Calculated properties

Cu3NiY in Cmcm by r2SCAN meta-GGA => (ρλ)_max (worst transport axis) 15.9 ×10⁻¹⁶ Ω m²
MoScCa2O6 in P2_1/c by r2SCAN+U => calcium phonon band centre 205 1/cm, scandium phonon band centre 291 1/cm, molybdenum phonon band centre 258 1/cm, oxygen phonon band centre 406 1/cm